First-principles data

- Nb$_{3}$Si$_{2}$(100) on a copper(110) substrate, fit 2: r²SCAN+rVV10 work of separation 3.65 J/m², shortest distance across 2.37 Å, contact potential -1.09 eV